Computed values

We ran HSE06 hybrid DFT on Ca on Ga's site next to Li on Ga's site in wurtzite GaN (P63mc) (remark: the host may rearrange around Ca_Ga–Li_Ga(0)) and found that its metastable acceptor ionization energy (1-/0) is 1.67 eV and its metastable E_CBM - E(1-/0) is 1.53 eV. When carbon incorporated on the oxygen sublattice paired with germanium incorporated on the indium sublattice (C_O–Ge_In) in bixbyite In2O3 is calculated with HSE06 hybrid DFT (remark: the host may rearrange around C_O–Ge_In(+5); C_O–Ge_In(+5) may not be converged), the metastable E(5+/6+) - E_VBM is 0.50 eV, the metastable E_CBM - E(5+/6+) is 2.10 eV, the metastable E(4+/5+) - E_VBM is 1.81 eV and the metastable E_CBM - E(4+/5+) is 0.80 eV. When silicon incorporated on the lanthanum sublattice paired with a lanthanum monovacancy (Si_La–V_La) in hexagonal La2O3 is calculated with HSE06 hybrid DFT (remark: the host may rearrange around Si_La–v_La(-4); Si_La–v_La(-4) may not be converged; Si_La–v_La can rearrange into a lower defect), the metastable E(4-/3-) - E_VBM is 4.60 eV and the metastable E_CBM - E(4-/3-) is 0.71 eV. We ran r2SCAN meta-GGA on germanium incorporated on the silicon sublattice paired with an oxygen interstitial defect (Ge_Si–O_i) in beta-Si3N4 (P63/m) (remark: the host may rearrange around Ge_Si–O_i(-2)) and found that its metastable E(2-/1-) - E_VBM is 1.63 eV. When gallium incorporated on the zirconium sublattice paired with an oxygen monovacancy (Ga_Zr–V_O) in monoclinic ZrO2 is calculated with HSE06 hybrid DFT, the metastable E(0/1+) - E_VBM is 4.23 eV, the metastable donor ionization energy (0/1+) is 0.98 eV, the metastable acceptor ionization energy (1-/0) is 3.25 eV and the metastable E_CBM - E(1-/0) is 1.96 eV. We ran HSE06 hybrid DFT on chlorine incorporated on the oxygen sublattice paired with a hydrogen interstitial defect (Cl_O–H_i) in α-Al2O3 and found that its metastable E(1+/2+) - E_VBM is 6.31 eV, its metastable E_CBM - E(1+/2+) is 1.79 eV, its metastable E(0/1+) - E_VBM is 4.10 eV and its metastable donor ionization energy (0/1+) is 4.01 eV. When silicon incorporated on the gallium sublattice paired with a gallium monovacancy (Si_Ga–V_Ga) in InGaZnO4 (P2/m) (alloy in an ordered configuration) is calculated with HSE06 hybrid DFT (remark: Si_Ga–v_Ga can rearrange into a lower defect), the metastable acceptor ionization energy (1-/0) is 1.28 eV, the metastable E_CBM - E(1-/0) is 1.70 eV, the metastable E(2-/1-) - E_VBM is 1.37 eV and the metastable E_CBM - E(2-/1-) is 1.61 eV. We ran r2SCAN meta-GGA on nitrogen incorporated on the tellurium sublattice paired with nitrogen incorporated on the tellurium sublattice (N_Te–N_Te) in zinc blende ZnTe (remark: the host may rearrange around N_Te–N_Te(+2)) and found that its metastable E(1+/2+) - E_VBM is 1.14 eV. When oxygen incorporated on the phosphorus sublattice paired with a phosphorus monovacancy (O_P–V_P) in cubic GaP is calculated with HSE06 hybrid DFT (remark: the host may rearrange around O_P–v_P(+2); O_P–v_P can rearrange into a lower defect), the metastable E(1+/2+) - E_VBM is 0.70 eV and the metastable E_CBM - E(1+/2+) is 1.53 eV. We ran HSE06 hybrid DFT on a vacancy of O next to a vacancy of O in Si2N2O (Cmc21) (remark: v_O–v_O(+4) may not be converged) and found that its metastable E(3+/4+) - E_VBM is 0.77 eV and its metastable E_CBM - E(3+/4+) is 5.83 eV. We ran HSE06 hybrid DFT on fluorine incorporated on the oxygen sublattice paired with nitrogen incorporated on the oxygen sublattice (F_O–N_O) in zincite (ZnO) and found that its metastable E(2+/3+) - E_VBM is 0.15 eV and its metastable E_CBM - E(2+/3+) is 2.38 eV. We ran HSE06 hybrid DFT on sulfur incorporated on the oxygen sublattice paired with an oxygen monovacancy (S_O–V_O) in m-HfO2 (remark: a level of S_O–v_O may be missing) and found that its metastable E(4+/5+) - E_VBM is 0.03 eV, its metastable E_CBM - E(4+/5+) is 5.65 eV, its metastable E(3+/4+) - E_VBM is 2.19 eV, its metastable E_CBM - E(3+/4+) is 3.50 eV, its metastable E(2+/3+) - E_VBM is 0.99 eV and its metastable E_CBM - E(2+/3+) is 4.70 eV. When silicon incorporated on the arsenic sublattice paired with a gallium monovacancy (Si_As–V_Ga) in ZB GaAs is calculated with r2SCAN meta-GGA (remark: Si_As–v_Ga can rearrange into a lower defect), the metastable E(2-/1-) - E_VBM is 0.31 eV. When boron incorporated on the aluminum sublattice paired with an aluminum monovacancy (B_Al–V_Al) in w-AlN is calculated with HSE06 hybrid DFT (remark: B_Al–v_Al(+3) can rearrange into a lower defect; the host may rearrange around B_Al–v_Al(+3); B_Al–v_Al can rearrange into a lower defect), the metastable E(2+/3+) - E_VBM is 0.33 eV and the metastable E_CBM - E(2+/3+) is 5.27 eV. When silicon incorporated on the aluminum sublattice paired with tellurium incorporated on the arsenic sublattice (Si_Al–Te_As) in B3 AlAs is calculated with HSE06 hybrid DFT, the metastable E(1+/2+) - E_VBM is 1.54 eV, the metastable E_CBM - E(1+/2+) is 0.55 eV, the metastable E(0/1+) - E_VBM is 1.06 eV and the metastable donor ionization energy (0/1+) is 1.04 eV. When bromine incorporated on the tellurium sublattice paired with a cadmium monovacancy (Br_Te–V_Cd) in zinc blende CdTe is calculated with r2SCAN meta-GGA, the metastable acceptor ionization energy (1-/0) is 0.11 eV.